{"formula": "VInO2", "sg": "#166", "xc": "HSE06", "remark": "doubtful: the cells may be in different spin or electronic states, so their differences needn't come from the stated change; without LO-TO splitting", "top zone-centre optical mode [cm⁻¹]": 618}
{"formula": "ZrFe4Au", "sg": "F-43m", "case": "-0.5% biaxial strain in the (001) plane", "xc": "MACE-MPA-0 (machine-learned potential)", "remark": "without LO-TO splitting", "top zone-centre optical mode [cm⁻¹]": 222}
{"formula": "Sr2FeO3Br", "sg": "P4/nmm", "xc": "r2SCAN+U+rVV10", "remark": "without LO-TO splitting", "top zone-centre optical mode [cm⁻¹]": 646}
{"formula": "Sr2K2AsPO8", "sg": "Amm2", "xc": "MACE-MPA-0 (machine-learned potential)", "remark": "without LO-TO splitting", "top zone-centre optical mode [cm⁻¹]": 1003}
{"formula": "Sr2ScBiO6", "sg": "#148", "xc": "PBEsol", "remark": "without LO-TO splitting", "top zone-centre optical mode [cm⁻¹]": 695}
{"formula": "TaRhNiZn", "sg": "#119", "xc": "PET-OMat-S (machine-learned potential)", "remark": "without LO-TO splitting", "top zone-centre optical mode [cm⁻¹]": 212}
{"formula": "Ge2HfSiO8", "sg": "#47", "xc": "MACE-MPA-0+D3(BJ) (machine-learned potential)", "remark": "without LO-TO splitting", "top zone-centre optical mode [cm⁻¹]": 869}
{"formula": "CaLa2AgAl3Ge2", "sg": "#38", "xc": "PBEsol", "remark": "without LO-TO splitting", "top zone-centre optical mode [cm⁻¹]": 264}